Within r2SCAN+rVV10, BiIn2AsS6 [P21] is found to have a crystallographic density Dx of 5.03 g/cm^3, an E_hull (compound itself excluded from the hull) of 43 meV atom⁻¹ and an E_coh per atom of 3.42 eV atom⁻¹.
A Cr-for-Mn substitution in potassium manganese fluoride (KMnF₃) [I4/mcm] (1 in 8) was studied in PBEsol, where its cell spin magnetic moment equals 1 Bohr magnetons and its highest spin magnetic moment among all atomic sites equals 4.265 Bohr magnetons.
Within r2SCAN+SOC, potassium iron vanadium oxide (K₃FeV₂O₈) [P3̄m1] is found to have a magnetization due to electron spin of 0.29 T.
Within r2SCAN, the Cu interstitial in ordered Cd₀.₂₅Zn₀.₇₅Se [P4̄3m] is found to have a ΔV on adding one Cu atom of 15.1 Å^3 and a change in total cell magnetisation on addition of one copper atom of 0.00 Bohr magnetons.